PBEsol+DMFT predicts that hexagonal BaRh3Sn2 [P6/mmm] has an electronic heat capacity coefficient γ of 7.050 mJ/(mol K²).
PBEsol+DMFT gives hexagonal Nb4AuSiC2 [P-6m2] an electronic heat capacity coefficient γ of 11.544 mJ/(mol K²).
PBEsol+DMFT predicts that TiIr2 [Cmmm] has an electronic heat capacity coefficient γ of 4.341 mJ/(mol K²).
PBEsol+DMFT gives trigonal V2PdAuS4 [P-3m1] an electronic heat capacity coefficient γ of 11.984 mJ/(mol K²).